r²SCAN with HSE06 band edges run on KZn4P3 in R-3m, Zn on K's site finished: (1+/1-) transition level above the valence band = 0.78 eV, (1+/1-) transition level below the conduction band = 0.42 eV
HSE06 run on CuZn2AlS4 in #121, Zn-on-Cu antisite defect finished: (1+/0) donor level above the valence band = 3.04 eV, (1+/0) donor level below the conduction band = 0.04 eV
HSE06 run on LiSi2N3 in #36, N interstitial (remark: further charges may be stable) finished: (1-/3-) transition level above the valence band = 4.11 eV, (1-/3-) transition level below the conduction band = 2.39 eV
r²SCAN+rVV10 with HSE06 band edges run on Rb4Th2(P2Se6)3 in #2, As-on-Se substitution, site 2i at 0.11 0.27 0.83 finished: (1+/0) donor level above the valence band = 0.83 eV, (1+/0) donor level below the conduction band = 1.51 eV, (0/1-) acceptor level above the valence band = 1.02 eV, (0/1-) acceptor level below the conduction band = 1.32 eV
r²SCAN with HSE06 band edges run on Zr3TiO8 in I-42m, Al on Zr's site, site 4d at 0 0.5 0.25 (remark: further charges may be stable) finished: (2+/1-) transition level above the valence band = 0.98 eV, (2+/1-) transition level below the conduction band = 4.15 eV
r²SCAN with HSE06 band edges run on BaAg2MgV2O8 in #147, Ho-on-Ag substitution (remark: further charges may be stable; 4f levels left out) finished: (2+/1+) double donor level above the valence band = 3.21 eV, (2+/1+) double donor level below the conduction band = 1.21 eV, (1+/0) donor level above the valence band = 3.61 eV, (1+/0) donor level below the conduction band = 0.82 eV
r2SCAN run on glassy lanthanum-oxygen (40 at.% La and 60 at.% O), Ce-on-La substitution, mean over sites (remark: the same calculation in HSE06 failed its lab check; a learned potential made the glass) finished: (1+/0) donor level above the valence band = 2.34 eV, (0/1-) acceptor level above the valence band = 3.36 eV
HSE06 run on Cd3ZnS4 in #215, Cd monovacancy (remark: further charges may be stable) finished: (4+/2+) transition level above the valence band = 0.09 eV, (4+/2+) transition level below the conduction band = 2.24 eV, (2+/0) transition level above the valence band = 0.79 eV, (2+/0) transition level below the conduction band = 1.55 eV, (0/2-) transition level above the valence band = 1.20 eV, (0/2-) transition level below the conduction band = 1.13 eV